DFT results

At the DFT-r2SCAN level, the O 1s core level of orthorhombic LaYO3 (Pnma) (reference: IrO2, in space group 136) shows a VBM-referenced binding energy (BE) of 527.28 eV, a core-level shift of -2.72 eV, an initial-state contribution to the binding energy shift of -4.15 eV and a final-state screening contribution to the chemical shift of 1.44 eV.

According to DFT-r2SCAN, the inner-shell 1s electrons of O atoms in trigonal GeSiO₄ (P3₁21) (reference: IrO2, in space group 136) has a VBM-referenced binding energy (BE) of 529.08 eV, a core-level shift of -0.92 eV, an initial-state contribution to the binding energy shift of -3.82 eV and a final-state screening contribution to the chemical shift of 2.90 eV.

According to DFT-HSE06, the inner-shell 2p3/2 electrons of Sc atoms in rhombohedral ScY₃O₆ (R3̄) has a VBM-referenced binding energy (BE) of 397.45 eV.

According to DFT-r2SCAN, the inner-shell 1s electrons of N atoms in rhombohedral CdCN₂ (R3̄m) (reference: TiN, in space group 225) has a VBM-referenced binding energy (BE) of 396.86 eV, a core-level shift of -0.31 eV, an initial-state contribution to the binding energy shift of -1.83 eV and a final-state screening contribution to the chemical shift of 1.52 eV.

According to DFT-HSE06, the B 1s core level of BN (Fmm2) has a VBM-referenced binding energy (BE) of 187.92 eV.

At the DFT-HSE06 level, the Fe 2p3/2 core level of Fe2TeO6 (P42/mnm) shows a VBM-referenced binding energy (BE) of 706.88 eV.

At the DFT-HSE06 level, the inner-shell 3d5/2 electrons of As atoms in chalcopyrite ZnGeAs₂ (I4̄2d) shows a VBM-referenced binding energy (BE) of 40.30 eV.

According to DFT-r2SCAN, the inner-shell 2p electrons of P atoms in orthorhombic ZnH₄P₂O₄ (Pmma) (reference: CoP, in space group 62) has a VBM-referenced binding energy (BE) of 130.48 eV, a core-level shift of 0.98 eV, an initial-state contribution to the binding energy shift of -1.80 eV and a final-state screening contribution to the chemical shift of 2.78 eV.

According to DFT-HSE06, the inner-shell 2p3/2 electrons of Mg atoms in orthorhombic MgB₂C₂ (Cmce) has a VBM-referenced binding energy (BE) of 49.57 eV.

According to DFT-HSE06, the inner-shell 2p3/2 electrons of Al atoms in rhombohedral AlLaO₃ has a VBM-referenced binding energy (BE) of 70.86 eV.

At the DFT-r2SCAN level, the inner-shell 2p electrons of Si atoms in monoclinic SiS₂ (P2₁/c) (reference: silicon, in space group 227) shows a VBM-referenced binding energy (BE) of 100.10 eV, a core-level shift of 1.31 eV, an initial-state contribution to the binding energy shift of 0.48 eV and a final-state screening contribution to the chemical shift of 0.84 eV.

At the DFT-HSE06 level, the inner-shell 2p3/2 electrons of S atoms in cubic Zn₈Se₇S (F4̄3m) shows a VBM-referenced binding energy (BE) of 160.71 eV.